- Sn2ReZrS8 [C2/m]: PET-MAD-S 1.6 (machine-learned potential) conventional cell volume 555.4 Å³, number of atoms in the cell 24
- HfZr2S5Te [P1]: CHGNet 0.3.0+D3(BJ) (machine-learned potential) conventional cell volume 211.4 Å³, number of atoms in the cell 9
- NaCl-type YS: HSE06 conventional cell volume (8 atoms) 166.1 Å³, volume per atom 20.77 Å³
- Pd4ZrCeSi4 [P4/mmm]: r²SCAN conventional cell volume (10 atoms) 167.6 Å³
- zircon-type LuVO4 [I41/amd]: AM05 conventional cell volume 306.4 Å³, number of atoms in the cell 24, volume per atom 12.77 Å³
- Cu3Cs2Te2F [R-3m]: PBE conventional cell volume (hexagonal axes, Z = 3) 814.6 Å³
- Pt7CuAg6 [Amm2]: MACE-MPA-0 (machine-learned potential) conventional cell volume 454.6 Å³, number of formula units Z 2
- BiPtRb [P2_13]: r²SCAN conventional cell volume 402.2 Å³, number of atoms in the cell 12, volume per atom 33.52 Å³
- Pt2CoNi [Cmmm]: EAM (force field) conventional cell volume 102.0 Å³, number of atoms in the cell 8
- PdNiBi2O6 [P2_1/c]: r2SCAN+U conventional cell volume (20 atoms) 245.0 Å³, volume per atom 12.25 Å³
- Ga4PAs2Sb [P-42m]: PBEsol conventional cell volume 187.0 Å³, number of formula units Z 1
- Ca2SF2 [P-3m1]: PET-OMat-S (machine-learned potential) conventional cell volume (Z = 1) 88.67 Å³
- CsKH6SnO6 [R3]: PBE conventional cell volume (hexagonal axes) 553.9 Å³, number of formula units Z 3, volume per atom 12.31 Å³
- YAgS2 [P2/m]: PET-OMAD-S (machine-learned potential) conventional cell volume (8 atoms) 179.0 Å³
- Bi15TlO8F32 [P1]: r2SCAN+rVV10 conventional cell volume 761.6 Å³, number of formula units Z 1, volume per atom 13.60 Å³
- CdCu2Ce2 [C2/m]: r²SCAN conventional cell volume (Z = 4) 465.2 Å³
- Cs3Sb2I3Br6 [P3m1]: r2SCAN+rVV10 conventional cell volume 554.7 Å³, number of atoms in the cell 14
- C9H12ClN [P-1]: r2SCAN+rVV10 conventional cell volume (46 atoms) 436.1 Å³
- Pd2PtHf [P4/mmm]: vdW-DF2 conventional cell volume 70.36 Å³, number of atoms in the cell 4, volume per atom 17.59 Å³
- LuAlTa2O8 [Cmmm]: MACE-MPA-0 (machine-learned potential) conventional cell volume 282.7 Å³, number of atoms in the cell 24
- Al2Zr4CO [P-3m1]: PBE conventional cell volume 134.8 Å³, number of atoms in the cell 8
- SrGa2 [P6/mmm]: revPBE conventional cell volume (3 atoms) 82.07 Å³
- Ca4Sb2S [I-42d]: HSE06 conventional cell volume (Z = 4) 795.2 Å³
- Sn4Si4C5Ge3 [P3m1]: rev-vdW-DF2 conventional cell volume 276.9 Å³, number of atoms in the cell 16, volume per atom 17.30 Å³